With r2SCAN+rVV10, we obtain for Sb₄Se₃S₃ (space group P2₁/m, #11) a maximum phonon frequency of 328 1/cm, a maximum longitudinal phonon frequency at the Gamma point of 328 1/cm, an average phonon wavenumber of 142 1/cm, a Debye temperature from the first moment of the phonon density of states of 273 K, a maximum phonon gap of 9 1/cm and an energy of zero-point lattice vibrations of 26.5 meV/atom.

Calculations on La₃CuGeSe₇ (space group P6₃, #173) with r2SCAN+rVV10 yield a maximum phonon frequency of 305 1/cm, a maximum longitudinal phonon frequency at the Gamma point of 305 1/cm, an average phonon wavenumber of 138 1/cm, a Debye temperature from the first moment of the phonon density of states of 264 K, a maximum phonon gap of 40 1/cm and an energy of zero-point lattice vibrations of 25.6 meV/atom.

Calculations on NaTm(SO₄)₂ (space group P2₁/m, #11) with r²SCAN yield a maximum phonon frequency of 1315 1/cm, a maximum longitudinal phonon frequency at the Gamma point of 1315 1/cm, an average phonon wavenumber of 486 1/cm, a Debye temperature from the first moment of the phonon density of states of 932 K, a maximum phonon gap of 301 1/cm and an energy of zero-point lattice vibrations of 90.3 meV/atom.

With r2SCAN+rVV10, we obtain for Ba₂ZnS₃ (space group Pnma, #62) a maximum phonon frequency of 328 1/cm, a maximum longitudinal phonon frequency at the Gamma point of 328 1/cm, an average phonon wavenumber of 160 1/cm, a Debye temperature from the first moment of the phonon density of states of 306 K, a maximum phonon gap of 17 1/cm and an energy of zero-point lattice vibrations of 29.7 meV/atom.